Formula  Symmetry  Theory  Remark  Result
CsRbSnBrCl3I2  C2  hybrid DFT (HSE06)  -  unit-cell volume (Z = 2) 694.6 Å³
tetragonal WNiAl3  I4mm, No. 107  PET-OMat-S (machine-learned potential)  -  unit-cell volume 141.7 Å³; number of formula units Z 2
tetragonal MnAuNi  I4mm, No. 107  DFT (r2SCAN)  not the ground state  unit-cell volume (6 atoms) 84.68 Å³
rhombohedral Mg6WTeO12  R-3, No. 148  PET-OMAD-S (machine-learned potential)  -  unit-cell volume (hexagonal axes) 669.5 Å³; number of atoms in the cell 60
CuAgPO3  Pc  DFT (r2SCAN)  -  unit-cell volume (Z = 4) 357.2 Å³
Mn2FePb3  Cmmm  DFT (PBEsol)  -  unit-cell volume (12 atoms) 230.6 Å³; volume per atom 19.22 Å³
cubic TiW2  Fd-3m, No. 227  MS1  -  unit-cell volume 407.8 Å³; number of atoms in the cell 24
ferroelectric LiTaO3  R3c, No. 161  PET-OMat-S (machine-learned potential)  -  unit-cell volume (hexagonal axes, Z = 6) 324.6 Å³; volume per atom 10.82 Å³
rhombohedral K2CdSnCl6  R3, No. 146  DFT (r2SCAN)  -  unit-cell volume (hexagonal axes, Z = 3) 888.0 Å³; volume per atom 29.60 Å³
triclinic Ru2AgGe  P1, No. 1  DFT (r2SCAN)  -  unit-cell volume 1194 Å³; number of atoms in the cell 80; volume per atom 14.93 Å³
rhombohedral Ca2Pd3Au  R-3m, No. 166  MACE-MPA-0 (machine-learned potential)  -  unit-cell volume (hexagonal axes, Z = 3) 358.1 Å³
trigonal LaBiGeO6  P312, No. 149  r2SCAN+rVV10  -  unit-cell volume 124.3 Å³; number of formula units Z 1; volume per atom 13.81 Å³